Calculated properties

Co5NiIr6 (Immm) / r²SCAN / unit cell volume 303.4 Å³ / number of atoms in the cell 24
WPd3Cu2 (P4/mmm) / r²SCAN / volume of the unit cell 83.10 Å³ / number of atoms in the cell 6
CdHg₂Te₃ (I-4m2, No. 119) / SOGGA / unit cell volume (Z = 2) 408.3 Å³ / volume per atom 34.02 Å³
Ti₄Ru₅Al (P4/mmm, No. 123) / r²SCAN / cell volume 142.0 Å³ / number of atoms in the cell 10